| formula | symmetry | method | remark | result |
|---|---|---|---|---|
| γ-Cd(OH)2 | - | r2SCAN+rVV10 | - | magnetic moment 0.00 μB per formula unit |
| rhombohedral NiPt2Cu4 | R3m, #160 | DFT (PBEsol) | another spin order may be lower | magnetic moment per formula unit 0.78 μB |
| SiSeS | P21/c | r2SCAN+rVV10 | - | total magnetic moment 0.00 μB per formula unit |
| RbNaCe2S4 | Imma | r2SCAN+rVV10 | - | total magnetic moment 2.0 μB/formula unit |